Calculated properties

## ZrTe<sub>3</sub> (Cmcm)
r2SCAN+rVV10 results
interband ε2 (3 eV): 11
interband ε2 (5 eV): 8.0

## La4InAl3 (R-3m)
r²SCAN results
interband ε2 (3 eV): 9.6
interband ε2 (5 eV): 5.0